Computed values

Q: What does r²SCAN+rVV10 give for CaY₂Te₄ in P2/m?
A: The average phonon frequency of the Ca atoms is 160 cm⁻¹, the average phonon frequency of the Y atoms is 132 cm⁻¹ and the average phonon frequency of the Te atoms is 98 cm⁻¹.

Task: estimate the PBE0 result for Ba₂LuTaO₆ in Fm-3m.
Answer: formation energy -3.3 eV atom⁻¹

Task: estimate the r²SCAN result for FePt₃ in I4/mmm.
Answer: average QTAIM atomic volume of Fe 9.6 Å^3 and average QTAIM atomic volume of Pt 16.4 Å^3

Task: estimate the r²SCAN result for ScCuSi in Pnma.
Answer: shear modulus μ 68 GPa and modulus of elasticity in tension 172 GPa

Q: What does r²SCAN give for Sr₃Ni₄Sn₄ in I-43m?
A: The relative change in magnetic moment per unit volumetric strain, (dM/M)/(dV/V) is 0.44 and the bulk modulus is 70.2 GPa.

Task: estimate the r²SCAN+rVV10 result for an orthorhombic NiGe(101)/orthorhombic InS(100) stack.
Answer: shortest interatomic distance across the interface 2.16 Å and interfacial dipole energy -1.11 eV

Task: estimate the r²SCAN result for Hf₃ZrO₈ in P-1.
Answer: energy above hull (E_hull) 0.0 meV atom⁻¹, atomisation energy per atom 7.75 eV atom⁻¹, mass per unit volume 9.00 g/cm3 and E_form (SOC) -3.783 eV atom⁻¹

Q: What does GFN1-xTB (tight binding) give for Ga2Al2NP3 in C2?
A: The lowest zone-centre optic mode frequency (negative when imaginary) is 103.8 cm⁻¹.